First-principles data

* PbSi2N4 in I-42d: PBE unit cell volume (28 atoms) 337.3 Å³